We ran r2SCAN+rVV10 on a neutral vacant sulfur site in Bi₃ScS₆ (R-3) (18f site at (0.03, 0.19, 0.88), S-rich conditions) and found that its unrelaxed formation energy E_f is 2.90 eV and its Δμ_tot is 0.0 μB.